First-principles data

* CdO (P3m1): r2SCAN meta-GGA calculated band gap 0.12 eV [observed: CdO (Fm-3m): optical gap 2.5 eV (direct)]
* AlNiCoTi (F-43m): EAM (force field) lowest optical phonon at the zone centre (negative if imaginary) 170.4 cm⁻¹
* Tl2MgCaBrCl5 (P1): evGW@r2SCAN (remark: doubtful: the cells may differ in a second way, such as a distortion that only some of them made, so their differences needn't come from the stated change) calculated band gap 6.39 eV
* GeSi7 (P3m1), -0.5% biaxial strain in the (10-10) plane: Tersoff (force field) energy relative to the unstrained cell 0.606 meV/atom, mean in-plane stress, positive in tension -0.959 GPa
* OsSbSe (P21/c): Boltzmann equation in r2SCAN+rVV10 share of the lattice thermal conductivity that is tunnelling between modes at 300 K by the Boltzmann equation in r2SCAN 0.41 %, ratio of the best direction's lattice thermal conductivity to the worst's at 300 K by the Boltzmann equation in r2SCAN 1.22, lattice thermal conductivity in its worst direction at 300 K by the Boltzmann equation in r2SCAN 21.15 W/(m K), mean width of the phonons, as a share of their frequency, at 300 K by the Boltzmann equation in r2SCAN 0.23 %, mean lattice thermal conductivity in r2SCAN with dispersion forces at 300 K 23.1 W/(m K)
* Te3Se (C2/m): r2SCAN+rVV10 mean Bader basin volume (Te) 30.6 Å³, mean Bader basin volume (Se) 26.6 Å³
* Bi2GeTe4 (R-3m), holes: r2SCAN + spin-orbit coupling (remark: The undoped crystal's own electrons and holes change the coefficient by 10 μV/K or more up to 10¹⁹ per cm³ at 300 K, up to 10²⁰ at 600 K and up to 10²⁰ at 900 K, and the second set's often at heavier doping and lower temperature too. Those values hang on the gap, and on giving electrons and holes the same relaxation time. r2SCAN usually makes a gap too narrow. HSE06 gives these bands a gap of 0.07 eV) Seebeck coefficient at 600 K (doping 1e+18 per cm³) 76 μV/K, Seebeck coefficient at 600 K (doping 1e+19 per cm³) 146 μV/K, Seebeck coefficient at 600 K (doping 1e+20 per cm³) 207 μV/K, Seebeck coefficient at 600 K (doping 1e+21 per cm³) 82 μV/K
* K2Mg3Cl8 (C2/m), at 300 K: r2SCAN+rVV10 median free path (heat carriers) 16 nm, median speed (heat carriers) 2.3 km/s, median lifetime (heat carriers) 5.9 ps
* breathing pyrochlore Cr4GaCuS8: r2SCAN meta-GGA mean phonon frequency (Cu) 129 cm-1, mean phonon frequency (Ga) 182 cm-1, mean phonon frequency (Cr) 237 cm-1, mean phonon frequency (S) 282 cm-1
* MoMgO4 (P21/c): HISS lowest optical phonon at the zone centre (negative if imaginary) 15.40 cm⁻¹
* PtLa4N2Te2 (C2/m): HSE06 hybrid DFT calculated band gap 1.32 eV
* majindeite (Mo3Mg2O8): r2SCAN meta-GGA powder d 6.95 pm/V, largest d with pump and harmonic polarised alike 8.26 pm/V, Miller ratio 0.074 pm/V